Calculated properties

[PBE] CsNi5InSe2 in #123: density ρ = 7.07 g/cc, energy relative to competing phases = 54 meV per atom, cohesive energy (E_coh) = 3.93 eV atom⁻¹, DOS(E_F) = 0.68 per eV per atom
[r2SCAN+rVV10] LaCuSi in #194: density ρ = 6.00 g/cc, energy relative to competing phases = -86 meV per atom, cohesive energy (E_coh) = 5.06 eV atom⁻¹, DOS(E_F) = 0.30 per eV per atom
[r2SCAN] Gd3Ni3Bi4 in #220: density ρ = 10.74 g/cc, energy relative to competing phases = 51 meV per atom, cohesive energy (E_coh) = 4.12 eV atom⁻¹, DOS(E_F) = 0.66 per eV per atom
[r2SCAN+rVV10] copper disulfide in #166: density ρ = 4.17 g/cc, energy relative to competing phases = 42 meV per atom, cohesive energy (E_coh) = 3.60 eV atom⁻¹, DOS(E_F) = 0.42 per eV per atom; vs lab value: CuS2 (pyrite type, Pa-3): density = 4.24 g/cm³